Calculated properties

Calculations on Cu₂TlAlSeS₃ (space group P1) with hybrid DFT (HSE06) yield a unit cell volume of 170.0 Å³ and a number of atoms in the cell of 8.
Calculations on MoPt (space group P6̄m2) with PW91 yield a cell volume V of 31.20 Å³ and a number of formula units Z of 1.
Calculations on Rb₃VBr₇ (space group Cm) with r2SCAN+U+rVV10 yield a volume of the unit cell of 771.5 Å³ and a number of formula units Z of 2.
Calculations on KSe (space group Immm) with WC yield a conventional cell volume (8 atoms) of 286.7 Å³ and a volume per atom of 35.83 Å³.
With DFT (r2SCAN), we obtain for Ti6OS2 (space group C2/m) a cell volume (Z = 2) of 243.7 Å³.
With HSE12, we obtain for IrGe (space group F4̄3m) a volume of the conventional unit cell of 163.1 Å³, a number of formula units Z of 4 and a volume per atom of 20.38 Å³.
With DFT-PBEsol, we obtain for Pt₂AlIn₂ (space group Cm) a unit cell volume of 186.7 Å³, a number of atoms in the cell of 10 and a volume per atom of 18.67 Å³.
Calculations on BaCu₁₂Si₆ (space group R3̄m) with DFT (r2SCAN) yield a cell volume (hexagonal axes, 57 atoms) of 839.6 Å³.
Calculations on TmZn (space group Pm3̄m) with PBE+D3 yield a unit cell volume (Z = 1) of 41.80 Å³.
Calculations on AuInSn (space group Cm) with PET-OMat-S (machine-learned potential) yield a unit cell volume of 460.6 Å³ and a number of formula units Z of 6.
With DFT (r2SCAN), we obtain for ZrMn11B (space group P1) a volume of the conventional unit cell of 181.6 Å³ and a number of formula units Z of 1.
Calculations on Ba4SbTe2I (space group I4/mmm) with DFT (LDA) yield a unit cell volume of 657.2 Å³ and a number of atoms in the cell of 16.
With DFT-PBEsol, we obtain for SnZnSSe (space group R3m) a volume of the conventional unit cell (hexagonal axes) of 324.5 Å³, a number of formula units Z of 3 and a volume per atom of 27.04 Å³.
With MACE-MPA-0 (machine-learned potential), we obtain for DyHgPb (space group F4̄3m) a unit cell volume of 354.9 Å³ and a number of formula units Z of 4.
Calculations on CoMoGe₂ (space group P2₁) with DFT-PBEsol yield a unit-cell volume (8 atoms) of 110.3 Å³.
Calculations on Ba3STe2 (space group P-3m1) with PET-OMAD-S (machine-learned potential) yield a cell volume V (6 atoms) of 229.4 Å³.